Compound, Symmetry, Theory, Remark, Result
CsZnGaAs2, "I-4m2, no. 119", r2SCAN+rVV10, -, unit cell volume (Z = 2) 256.2 Å³
SrTaSbO6, "P312, no. 149", MACE-MPA-0 (machine-learned potential), -, cell volume 135.7 Å³; number of formula units Z 1
EuCd, R-3m, DFT (PBEsol), -, "volume of the unit cell (hexagonal axes, 6 atoms) 178.7 Å³"
Zr3RhIn3Ge2, "P-62m, no. 189", DFT (PBEsol), -, cell volume 171.7 Å³; number of formula units Z 1; volume per atom 19.08 Å³
SOF4, C2/c, r2SCAN+rVV10, -, unit cell volume (24 atoms) 256.8 Å³; volume per atom 10.70 Å³
HfZrCN, "P4/mmm, no. 123", PET-OMAD-S (machine-learned potential), -, conventional cell volume 48.04 Å³; number of formula units Z 1
Ba2LaRu6Sb6, "Fmmm, no. 69", DFT (PBEsol), doubtful: it relaxed to a cell whose proportions differ from the given one's by over 8%, cell volume V (Z = 4) 1357 Å³; volume per atom 22.62 Å³
As2OSe2, C2/m, r2SCAN+D3(BJ), -, volume of the unit cell (Z = 4) 416.7 Å³; volume per atom 20.84 Å³
HfSiC2, "P6_3mc, no. 186", PET-OMat-S (machine-learned potential), -, unit-cell volume 106.9 Å³; number of formula units Z 2
DyAuGe, "P6_3mc, no. 186", r2SCAN meta-GGA, -, unit cell volume (Z = 2) 124.3 Å³
BaPdO2, "P4/mmm, no. 123", r2SCAN meta-GGA, -, unit cell volume (Z = 1) 63.56 Å³; volume per atom 15.89 Å³
NdGa2Sb, P4/mmm, SevenNet-l3i5 (machine-learned potential), -, volume of the conventional unit cell 95.26 Å³; number of formula units Z 1
AsOF, "P2_1, no. 4", r2SCAN+D3(BJ), -, unit cell volume 98.92 Å³; number of atoms in the cell 6
InGaB2N4, "I-42m, no. 121", PET-OMAD-S (machine-learned potential), -, unit cell volume 146.3 Å³; number of formula units Z 2; volume per atom 9.141 Å³
ErMn7O12, "Im-3, no. 204", r2SCAN+U, -, unit cell volume 408.4 Å³; number of formula units Z 2; volume per atom 10.21 Å³
SbSiTe3, "R-3, no. 148", r2SCAN+rVV10, -, "unit cell volume (hexagonal axes, Z = 6) 972.9 Å³"